Computed values

Calculations on the (Cd_Ga + Mg_Ga) complex in GaP (gallium monophosphide) with HSE (remark: shallow levels aren't counted) yield a highest stable q of 0 e and a lowest stable q of -2 e.